First-principles data

Pt₈Ni (100) (space group I4/mmm), 16.5-Å-thick slab; DFT-PBEsol; mean distance to the nearest neighbour: 2.668 Å; distance between the film's outermost nuclei: 14.88 Å; shortest distance between two atoms: 2.601 Å
Na₂AgCl₃ (100) (space group Immm), 7.9-Å-thick slab; hybrid DFT (HSE06); mean distance to the nearest neighbour: 2.661 Å; distance between the film's outermost nuclei: 6.130 Å; shortest distance between two atoms: 2.609 Å
Sc₄BiTe₃ (space group Pmmm), at the lattice parameters of Sc₄BiSe₃; DFT (r2SCAN); mean distance to the nearest neighbour: 2.800 Å; mean distance from the Te site to its 6 nearest neighbours: 2.806 Å
Ag₃Cu₃Ga₂ (space group Pmmm), at the lattice parameters of Pd₃Cu₃Ga₂; DFT (r2SCAN); mean distance to the nearest neighbour: 2.594 Å; mean distance from the Ag site to its 12 nearest neighbours: 2.682 Å
Ba₃RuN₃ (0001) (space group P6₃/m), 10.9-Å-thick slab; DFT (r2SCAN); mean distance to the nearest neighbour: 2.219 Å; distance between the film's outermost nuclei: 8.202 Å; shortest distance between two atoms: 1.802 Å
SrInGaSnO₆ (space group R3), at the lattice parameters of SrAlInSnO₆; DFT (r2SCAN); mean distance to the nearest neighbour: 2.037 Å; mean distance from the Ga site to its 6 nearest neighbours: 2.001 Å
UOS (100) (space group P4/nmm), 5.6-Å-thick slab; DFT-PBEsol; mean distance to the nearest neighbour: 2.379 Å; distance between the film's outermost nuclei: 5.286 Å; shortest distance between two atoms: 2.108 Å
LaNiGe (space group P4/nmm), at the lattice parameters of LaRuGe; DFT (r2SCAN); mean distance to the nearest neighbour: 2.666 Å; mean distance from the Ni site to its 4 nearest neighbours: 2.498 Å
Tl₂AgIrCl₆ (space group P3̄m1), at the lattice parameters of Cs₂AgIrCl₆; hybrid DFT (HSE06); mean distance to the nearest neighbour: 2.570 Å; mean distance from the Tl site to its 9 nearest neighbours: 3.542 Å
HgCd₂S₂Se (space group R3m), at the lattice parameters of HgZn₂S₂Se; hybrid DFT (HSE06); mean distance to the nearest neighbour: 2.440 Å; mean distance from the Cd site to its 4 nearest neighbours: 2.442 Å
Ba3ZnTaNbO9 (space group P3m1), on the lattice of Sr3ZnTaNbO9; hybrid DFT (HSE06); mean distance to the nearest neighbour: 2.124 Å; mean distance from the Ba site to its 12 nearest neighbours: 2.841 Å
K₂Li₄BiSb (space group Pmm2), ε = -2.25% along [001], all other strain components zero; hybrid DFT (HSE06); mean distance to the nearest neighbour: 2.954 Å; shortest distance from K to its first shell of neighbours: 3.444 Å; longest distance from K to its first shell of neighbours: 3.823 Å
ZnAl₂O₄ spinel, strained +4.5% in shear between [001] and [110]; hybrid DFT (HSE06); mean distance to the nearest neighbour: 1.913 Å; shortest distance from Zn to its first shell of neighbours: 1.937 Å; longest distance from Zn to its first shell of neighbours: 1.971 Å
WCoRu₃ (space group Cm), ε = +1% along [001], all other strain components zero; DFT (r2SCAN); mean distance to the nearest neighbour: 2.605 Å; shortest distance from W to its first shell of neighbours: 2.595 Å; longest distance from W to its first shell of neighbours: 2.729 Å
GeSi5N8 (space group F-43m), +1.6% uniaxial strain along [111], other dimensions held; DFT (r2SCAN); mean distance to the nearest neighbour: 1.840 Å; shortest distance from Ge to its first shell of neighbours: 1.851 Å; longest distance from Ge to its first shell of neighbours: 1.870 Å
PtSn₄ (101) (space group P4/nbm), 8.5-Å-thick slab; DFT (r2SCAN); mean distance to the nearest neighbour: 2.719 Å; distance between the film's outermost nuclei: 7.050 Å; shortest distance between two atoms: 2.662 Å
C₂BiO₃ (space group C2/m), -2.4% biaxial strain in (100), no Poisson relaxation; HSE06+D3; mean distance to the nearest neighbour: 1.539 Å; shortest distance from Bi to its first shell of neighbours: 2.123 Å; longest distance from Bi to its first shell of neighbours: 2.351 Å
VSnSSe₃ (space group Pm), atomically thin sheet, 1 monolayer; r2SCAN+D3(BJ); mean distance to the nearest neighbour: 2.494 Å; height between the outermost atoms: 3.082 Å; lattice constant a: 3.541 Å; lattice constant b: 6.481 Å
RuP₄ (space group C222₁), at the lattice parameters of FeP₄; hybrid DFT (HSE06); mean distance to the nearest neighbour: 2.145 Å; mean distance from the Ru site to its 6 nearest neighbours: 2.277 Å
CdBeSe2 (space group I-42d), on the lattice of MgBeSe2; DFT (r2SCAN); mean distance to the nearest neighbour: 2.319 Å; mean distance from the Cd site to its 4 nearest neighbours: 2.616 Å
BS (space group Fmm2), at the lattice parameters of BSe; HSE06+D3; mean distance to the nearest neighbour: 1.877 Å; mean distance from the S site to its 3 nearest neighbours: 2.025 Å
Hg₄ZnS₅ (space group I4̄m2), at the lattice parameters of Cd₄ZnS₅; DFT (r2SCAN); mean distance to the nearest neighbour: 2.486 Å; mean distance from the Hg site to its 4 nearest neighbours: 2.542 Å
CoNiAs (space group P-62m), (10-10) surface, 5.2 Å film; DFT (r2SCAN); mean distance to the nearest neighbour: 2.300 Å; distance between the film's outermost nuclei: 3.652 Å; shortest distance between two atoms: 2.285 Å
V₇Fe₆ (101̄1) (space group R3̄m), 4.0-Å-thick slab; DFT-PBEsol (remark: doubtful); mean distance to the nearest neighbour: 2.280 Å; distance between the film's outermost nuclei: 3.118 Å; shortest distance between two atoms: 2.187 Å
BaSrGe2 (space group Pmc21), (010) surface, 18.8 Å film; DFT (r2SCAN); mean distance to the nearest neighbour: 2.947 Å; distance between the film's outermost nuclei: 17.71 Å; shortest distance between two atoms: 2.599 Å
Ca₂Au₂AsP (space group P3m1), strained +1.8% in shear between [0001] and [112̄0]; DFT-PBEsol; mean distance to the nearest neighbour: 2.696 Å; shortest distance from Ca to its first shell of neighbours: 3.105 Å; longest distance from Ca to its first shell of neighbours: 3.244 Å
CuTi (space group Pm3̄m), at the lattice parameters of CuZr; DFT-PBEsol; mean distance to the nearest neighbour: 2.793 Å; mean distance from the Ti site to its 8 nearest neighbours: 2.793 Å
VS₂ (space group R3̄m), at the lattice parameters of TaS₂; rVV10; mean distance to the nearest neighbour: 2.414 Å; mean distance from the V site to its 6 nearest neighbours: 2.414 Å
LaAu₂Zn₃ (space group P6/mmm), at the lattice parameters of LaRh₂Zn₃; DFT (r2SCAN); mean distance to the nearest neighbour: 2.674 Å; mean distance from the Au site to its 6 nearest neighbours: 2.583 Å
wolframite-type FeMoO4 (space group P2/c), (001) surface, 7.3 Å film; DFT (r2SCAN); mean distance to the nearest neighbour: 1.820 Å; distance between the film's outermost nuclei: 7.529 Å; shortest distance between two atoms: 1.692 Å
RuCuGaAl (space group F4̄3m), at the lattice parameters of RuPdGaAl; DFT (r2SCAN); mean distance to the nearest neighbour: 2.610 Å; mean distance from the Cu site to its 8 nearest neighbours: 2.610 Å
ZnInSiN₃ (space group Cc), at the lattice parameters of ZnInGeN₃; hybrid DFT (HSE06); mean distance to the nearest neighbour: 1.879 Å; mean distance from the Si site to its 4 nearest neighbours: 1.784 Å